barium silver fluoride BaAgF5 (P-1) / r2SCAN / bulk modulus B0 37 GPa
Co-Ir compound Co5Ir (C2/m) / r2SCAN / bulk modulus B0 216 GPa